Calculations on Ba2ZnB2S6 in C2/m with r2SCAN yield an energy above hull of 91 meV/atom, a cohesive energy of 4.53 eV/atom and a density of 3.71 g/cm³.
Calculations on Cs2Hg3Ti2S8 in P-1 with r2SCAN+rVV10 yield an energy above hull of 35 meV/atom, a cohesive energy of 3.58 eV/atom, a density of 4.89 g/cm³ and a formation energy with spin-orbit coupling of -1.038 eV/atom.
With r2SCAN+rVV10, we obtain for ruthenium(IV) bromide in P2/m an energy above hull of 0.0 meV/atom, a cohesive energy of 2.89 eV/atom and a density of 5.15 g/cm³.
Calculations on Na4Be3O5 in C2/c with r2SCAN yield an energy above hull of 18 meV/atom, a cohesive energy of 4.70 eV/atom and a density of 2.47 g/cm³.
With r2SCAN+U+rVV10, we obtain for Tl3Mn2SnCl9 in P-3m1 an energy above hull of 52 meV/atom, a density of 4.67 g/cm³ and a formation energy with spin-orbit coupling of -1.282 eV/atom.
With r2SCAN+rVV10, we obtain for RbAsTe2 in P1 an energy above hull of 66 meV/atom, a cohesive energy of 2.71 eV/atom, a density of 4.62 g/cm³ and a formation energy with spin-orbit coupling of -0.484 eV/atom.
With r2SCAN+rVV10, we obtain for CsK2CdBr5 in I4/mcm an energy above hull of 24 meV/atom, a cohesive energy of 2.95 eV/atom and a density of 3.91 g/cm³.
Calculations on NaTl2MgBr5 in Cmc21 with r2SCAN+rVV10 yield an energy above hull of 59 meV/atom, a cohesive energy of 3.02 eV/atom, a density of 5.18 g/cm³ and a formation energy with spin-orbit coupling of -1.304 eV/atom.
With r2SCAN, we obtain for Ba2UO5 in C2/c an energy above hull of 0.0 meV/atom, a cohesive energy of 6.34 eV/atom, a density of 6.73 g/cm³ and a formation energy with spin-orbit coupling of -3.405 eV/atom.
With r2SCAN, we obtain for yttrium oxide fluoride in Pbca an energy above hull of 23 meV/atom, a cohesive energy of 6.80 eV/atom and a density of 5.22 g/cm³. When YOF (phase not stated) is measured, the density is 5.18 g/cm³.
With r2SCAN+rVV10, we obtain for SrYAuTe2S in Cmcm an energy above hull of 98 meV/atom, a cohesive energy of 4.54 eV/atom, a density of 6.73 g/cm³ and a formation energy with spin-orbit coupling of -1.497 eV/atom.
Calculations on BaSrMg2F8 in I-4 with r2SCAN yield an energy above hull of 88 meV/atom, a cohesive energy of 5.14 eV/atom and a density of 3.86 g/cm³.
Calculations on ZnBeCr4S8 in F-43m with r2SCAN yield an energy above hull of 4 meV/atom, a cohesive energy of 4.14 eV/atom and a density of 3.76 g/cm³.
Calculations on C6H4INS2 in P212121 with r2SCAN+rVV10 yield an energy above hull of 327 meV/atom, a cohesive energy of 4.74 eV/atom, a density of 2.37 g/cm³ and a formation energy with spin-orbit coupling of 0.114 eV/atom.
With r2SCAN+rVV10, we obtain for HTeO3 in Pna21 an energy above hull of 0.0 meV/atom, a cohesive energy of 3.77 eV/atom, a density of 5.15 g/cm³ and a formation energy with spin-orbit coupling of -1.075 eV/atom.
Calculations on Sr4AsCl5 in C2/m with r2SCAN+rVV10 yield an energy above hull of 48 meV/atom, a cohesive energy of 4.26 eV/atom and a density of 3.24 g/cm³.
Calculations on MgCdTe2 in P-4m2 with r2SCAN+rVV10 yield an energy above hull of 3 meV/atom, a cohesive energy of 2.81 eV/atom, a density of 4.79 g/cm³ and a formation energy with spin-orbit coupling of -0.762 eV/atom.
Calculations on C11H20N2O2 in Pc with r2SCAN+rVV10 yield an energy above hull of 75 meV/atom, a cohesive energy of 4.48 eV/atom and a density of 1.19 g/cm³.
With r2SCAN, we obtain for RbLaP4O12 in P21 an energy above hull of 0.0 meV/atom, a cohesive energy of 5.57 eV/atom and a density of 3.46 g/cm³.
With r2SCAN+rVV10, we obtain for C16H12N2O in P-1 an energy above hull of 333 meV/atom, a cohesive energy of 5.19 eV/atom and a density of 1.39 g/cm³.
With r2SCAN+U, we obtain for NiMn5(PO4)6 in R3 an energy above hull of 61 meV/atom and a density of 3.56 g/cm³.
Calculations on Sr5Bi3O in I4/mcm with r2SCAN+rVV10 yield an energy above hull of 16 meV/atom, a cohesive energy of 3.81 eV/atom, a density of 6.03 g/cm³ and a formation energy with spin-orbit coupling of -1.555 eV/atom.
With r2SCAN, we obtain for ThTiO4 in I41/amd an energy above hull of 33 meV/atom, a cohesive energy of 7.39 eV/atom, a density of 6.38 g/cm³ and a formation energy with spin-orbit coupling of -3.727 eV/atom.
With r2SCAN+rVV10, we obtain for 1T-SnSeS an energy above hull of 14 meV/atom, a cohesive energy of 3.55 eV/atom, a density of 5.15 g/cm³ and a formation energy with spin-orbit coupling of -0.463 eV/atom.
Calculations on Cs2KYBr6 in P21/c with r2SCAN+rVV10 yield an energy above hull of 10 meV/atom, a cohesive energy of 3.70 eV/atom and a density of 3.74 g/cm³.
Calculations on half-Heusler ScAuSn in F-43m with r2SCAN yield an energy above hull of 0.0 meV/atom, a cohesive energy of 4.42 eV/atom, a density of 8.87 g/cm³ and a formation energy with spin-orbit coupling of -0.883 eV/atom.
Calculations on Sr2MgSnS5 in Cmc21 with r2SCAN yield an energy above hull of 67 meV/atom, a cohesive energy of 4.18 eV/atom, a density of 3.67 g/cm³ and a formation energy with spin-orbit coupling of -1.584 eV/atom.
Calculations on C8H23Cl2N3V in Cc with r2SCAN+rVV10 yield an energy above hull of 114 meV/atom, a cohesive energy of 4.04 eV/atom and a density of 1.33 g/cm³.
Calculations on strontium copper tetrasilicate in P4/ncc with r2SCAN+U yield an energy above hull of 0.0 meV/atom and a density of 3.29 g/cm³.
With r2SCAN+U, we obtain for CaMnO3 in P6322 an energy above hull of 25 meV/atom and a density of 3.76 g/cm³.
With r2SCAN, we obtain for TlLu2CuS4 in Cmcm an energy above hull of 0.0 meV/atom, a cohesive energy of 4.93 eV/atom, a density of 7.06 g/cm³ and a formation energy with spin-orbit coupling of -1.601 eV/atom.
With r2SCAN, we obtain for lanthanum aluminum oxide in C2/c an energy above hull of 139 meV/atom, a cohesive energy of 6.69 eV/atom and a density of 4.92 g/cm³. In the lab, LaAlO3 (rhombohedral perovskite, R-3c) shows a density of 6.51 g/cm³.